DFT results

1. chalcopyrite Ga2AsP in I-42d, #122, self-trapped electron polaron: r²SCAN (remark: no self-trapped carrier was found) self-trapping energy EST 0.00 eV
2. Ti3La6S14 in P3, #143: r²SCAN maximum sphere-projected spin moment 1.14 Bohr magnetons
3. SrCaAgAu in F-43m: r²SCAN ε2 at 3 eV excluding the intraband (Drude) term 5.4, ε2 at 5 eV excluding the intraband (Drude) term 5.2
4. IrRh4Ni3 in C2/m, #12: r²SCAN iridium site moment 0.28 Bohr magnetons